Simulation summary

AgCsNbRbS₄ (C2/c) by r2SCAN+rVV10 → density 3.75 g/cm³, energy above competing phases 0 meV/atom, cohesive energy 4.18 eV/atom